Simulation summary

formula  symmetry  functional  result
LaSc3  Cmmm, no. 65  MACE-MPA-0 (machine-learned potential)  cell volume 220.1 Å³; number of atoms in the cell 8
CuWSe4  P-1, no. 2  DFT-r2SCAN  cell volume 260.3 Å³; number of atoms in the cell 12
Pb2GeMgTe4  Cmmm, no. 65  SOGGA  cell volume 472.8 Å³; number of formula units Z 2
ZrNiGe  P-62m  DFT-PBEsol  cell volume (Z = 3) 137.2 Å³
TaNbWMo3  P2_1/m, no. 11  DFT-r2SCAN  cell volume 196.4 Å³; number of atoms in the cell 12; volume per atom 16.37 Å³
Cs2MgCoAg2S4  C222  SevenNet-0+D3(BJ) (machine-learned potential)  cell volume 500.2 Å³; number of atoms in the cell 20
Ca4Zr3Nb2F30  C2/m, no. 12  PBE0  cell volume (78 atoms) 1548 Å³; volume per atom 19.84 Å³
Ca2SrP2O8  R-3m, no. 166  PBEsol+D3(BJ)  cell volume (hexagonal axes) 442.1 Å³; number of atoms in the cell 39; volume per atom 11.34 Å³
Ag  Fm-3m  SevenNet-l3i5 (machine-learned potential)  cell volume 72.28 Å³; number of atoms in the cell 4; volume per atom 18.07 Å³
RbCaH2F  P4/mmm, no. 123  WC  cell volume (Z = 1) 87.32 Å³
Pb3RuFe2O9  P4/mmm, no. 123  SevenNet-0 (machine-learned potential)  cell volume 190.1 Å³; number of formula units Z 1
K5As2O4(N3)3  P1, no. 1  DFT (LDA)  cell volume 346.4 Å³; number of atoms in the cell 20; volume per atom 17.32 Å³
TiSiO4  F-43m  MACE-MPA-0 (machine-learned potential)  cell volume (24 atoms) 501.0 Å³
SiGe  P-6m2  GFN1-xTB (tight binding)  cell volume (8 atoms) 184.1 Å³; volume per atom 23.01 Å³
GaInAsBi  R3m, no. 160  DFT-PBE  cell volume (hexagonal axes) 377.9 Å³; number of formula units Z 3
Rb2Zn3Sn2Sb6  I-43m, no. 217  DFT-r2SCAN  cell volume 1577 Å³; number of atoms in the cell 52